Calculated properties

HSE predicts that orthorhombic MoW₂Al₆ (space group C222, #21) (under 6 GPa) has a density of states within about 0.2 eV of the Fermi energy of 0.496 states/eV per atom.

HSE03 gives rhombohedral Rb₃YCl₆ (space group R3̄, #148) a lowest zone-center optical phonon frequency (negative if imaginary) of 47.04 1/cm.

HSE06 with spin–orbit coupling gives free carriers (electrons) in rhombohedral La₂MgPtO₆ (space group R3̄, #148) a thermoelectric power at 300 K and a carrier density of 1e+18 cm⁻³ of -644 μV/K, a thermoelectric power at 300 K and a carrier density of 1e+19 cm⁻³ of -446 μV/K, a thermoelectric power at 300 K and a carrier density of 1e+20 cm⁻³ of -253 μV/K and a thermoelectric power at 300 K and a carrier density of 1e+21 cm⁻³ of -92 μV/K.

r²SCAN predicts that tetragonal SrPd₄Te₂ (space group P4₂/mnm, #136) has a mean net atomic charge of Sr from Bader analysis of 1.42 e, a mean net atomic charge of Pd from Bader analysis of -0.22 e and a mean net atomic charge of Te from Bader analysis of -0.27 e.

r²SCAN+rVV10 predicts that monoclinic NiCoSe₄ (space group P2/m, #10) has an interband part of Im ε(ω) at a photon energy of 3 eV of 12 and an interband part of Im ε(ω) at a photon energy of 5 eV of 5.9.

r²SCAN, for the best-conducting or the mean polarisation predicts that tetragonal SrNb₄O₆ (space group P4/mmm, #123) (remark: above a zero of ε1 at 1.09 eV that is too damped to count) has an energy of the lowest-lying plasmon mode for the most conducting or the mean polarization of 13.30 eV.

HSE predicts that tetragonal Na₂SeO₄ (space group I4̄2m, #121) (with the lattice vectors of Na₂TeO₄) has a theoretical direct gap Eg,dir of 5.791 eV.

HSE gives Y2CuInSe4 (space group Cmcm) a theoretical electronic band gap of 1.06 eV.

HSE06 with spin–orbit coupling gives hole transport in tetragonal Ag₂HgI₄ a thermoelectric power at 900 K and a carrier density of 1e+18 cm⁻³ of 671 μV/K, a thermoelectric power at 900 K and a carrier density of 1e+19 cm⁻³ of 473 μV/K, a thermoelectric power at 900 K and a carrier density of 1e+20 cm⁻³ of 280 μV/K and a thermoelectric power at 900 K and a carrier density of 1e+21 cm⁻³ of 111 μV/K.

HSE predicts that Sc3US6 (space group P21/m) has a theoretical minimum direct band gap of 0.46 eV.

HSE06 with spin–orbit coupling predicts that the Ga₀.₁₂₅In₀.₈₇₅As–aluminum antimonide heterointerface on a (110) GaSb substrate has a CBO (AlSb relative to Ga0.125In0.875As) of 1.46 eV, a VBO (Ga0.125In0.875As relative to AlSb) of -0.200 eV, a theoretical Eg(In₀.₈₇₅Ga₀.₁₂₅As) of 0.177 eV and a theoretical Eg(AlSb) of 1.43 eV.

r²SCAN+rVV10 with HSE06 band edges gives germanium(111) on top of thorium(IV) nitride (0001) a VBO (Ge relative to Th₃N₄) of 0.89 eV and a CBO (Ge relative to Th₃N₄) of -0.67 eV.